Computed values

SevenNet-0 (machine-learned potential) predicts that Co<sub>3</sub>MnB<sub>2</sub> (#42) has a unit cell volume (24 atoms) of 212.1 Å³.

DFT (PBEsol) predicts that rhombohedral lanthanum oxyfluoride has a unit-cell volume (hexagonal axes, Z = 6) of 279.9 Å³ and a volume per atom of 15.55 Å³.

r2SCAN meta-GGA predicts that AlGaPd<sub>2</sub>Co<sub>2</sub>Mn<sub>2</sub> (#115) has a cell volume V of 105.8 Å³ and a number of atoms in the cell of 8.

HSE06 hybrid DFT predicts that Si2O3 (R-3c) has a unit cell volume (hexagonal axes, Z = 6) of 468.3 Å³.

DFT-LDA predicts that GeSnO (#156) has a cell volume V (Z = 1) of 50.74 Å³ and a volume per atom of 16.91 Å³.

DFT (PBEsol) predicts that Y2PdAg (P4/mmm) has a volume of the conventional unit cell (Z = 1) of 87.48 Å³.

r2SCAN meta-GGA predicts that UNSe (Cmce) has a volume of the conventional unit cell of 442.8 Å³, a number of atoms in the cell of 24 and a volume per atom of 18.45 Å³.

B3LYP gives Rh<sub>3</sub>Th<sub>7</sub> (#186) a cell volume (20 atoms) of 576.2 Å³ and a volume per atom of 28.81 Å³.

r2SCANh predicts that mercuric sulfate (HgSO<sub>4</sub>) (#15) has a volume of the unit cell (24 atoms) of 323.5 Å³.

N12 gives Pt<sub>8</sub>Sc<sub>2</sub>P (#123) a volume of the unit cell (Z = 1) of 169.3 Å³.

MACE-MPA-0 (machine-learned potential) predicts that LaKGe<sub>2</sub>O<sub>6</sub> (#44) has a cell volume V of 228.8 Å³ and a number of formula units Z of 2.

SevenNet-l3i5 (machine-learned potential) predicts that Ti<sub>2</sub>SrSnO<sub>6</sub> (#99) has a cell volume (10 atoms) of 136.1 Å³.

PET-OMat-S (machine-learned potential) gives Nb4IrRhAl6 (P-3m1) a conventional cell volume (12 atoms) of 188.7 Å³ and a volume per atom of 15.72 Å³.

PET-OMat-S (machine-learned potential) gives In<sub>4</sub>N<sub>3</sub>P (#6) a cell volume of 147.0 Å³, a number of formula units Z of 1 and a volume per atom of 18.37 Å³.

r2SCAN meta-GGA predicts that silicon dioxide (SiO<sub>2</sub>) (#12) has a unit cell volume (96 atoms) of 1897 Å³.

BLYP gives Cd<sub>3</sub>MgO<sub>4</sub> (#156) a unit cell volume (8 atoms) of 131.2 Å³.

r2SCAN meta-GGA gives Ba3Ti2S6 (I4/mmm) (remark: doubtful) a unit cell volume (Z = 2) of 568.4 Å³ and a volume per atom of 25.84 Å³.

PET-OMat-S+D3(BJ) (machine-learned potential) predicts that Li2NbAsO6 (R3) has a volume of the unit cell (hexagonal axes) of 309.4 Å³ and a number of atoms in the cell of 30.

DFT (PBEsol) predicts that In<sub>2</sub>Au (#225) has a unit cell volume (12 atoms) of 277.7 Å³.

BLYP predicts that Ir<sub>6</sub>NbTi<sub>5</sub> (#71) has a cell volume (Z = 2) of 380.0 Å³.

PET-MAD-S 1.6 (machine-learned potential) gives ZnFr<sub>4</sub>P<sub>2</sub> (#166) a unit cell volume (hexagonal axes, 21 atoms) of 921.9 Å³.

rev-vdW-DF2 predicts that Nb2MoWSe8 (Pm) has a cell volume of 252.5 Å³ and a number of formula units Z of 1.

r2SCAN meta-GGA predicts that Te<sub>2</sub>S<sub>3</sub> (#154) has a unit cell volume (15 atoms) of 455.2 Å³.

r2SCAN+D3(BJ) predicts that silicon phosphide (SiP) (#194) has a cell volume (4 atoms) of 59.99 Å³.

r2SCAN meta-GGA gives Mg3Sb2 (Ia-3) a unit cell volume (80 atoms) of 2358 Å³.

WC gives hcp Al (P63/mmc) a cell volume (2 atoms) of 32.80 Å³.

MACE-MPA-0 (machine-learned potential) predicts that ilmenite-type lithium tantalate has a conventional cell volume (hexagonal axes) of 347.8 Å³, a number of atoms in the cell of 30 and a volume per atom of 11.59 Å³.

rev-vdW-DF2 predicts that In<sub>2</sub>Sb<sub>2</sub>Te<sub>5</sub> (#164) has a volume of the conventional unit cell (9 atoms) of 285.8 Å³.

DFT (PBE) predicts that galena (lead sulphide) (#225) has a unit-cell volume of 216.0 Å³ and a number of atoms in the cell of 8.

SevenNet-l3i5 (machine-learned potential) gives AuPtEu<sub>2</sub> (#225) a cell volume of 403.0 Å³ and a number of formula units Z of 4.

r2SCAN meta-GGA predicts that Ag<sub>8</sub>MnHf<sub>4</sub>O<sub>32</sub>P<sub>7</sub> (#1) has a volume of the unit cell of 735.8 Å³ and a number of atoms in the cell of 52.

PET-MAD-S 1.6 (machine-learned potential) predicts that Y4NS3 (I4/mmm) has a cell volume V of 315.1 Å³ and a number of formula units Z of 2.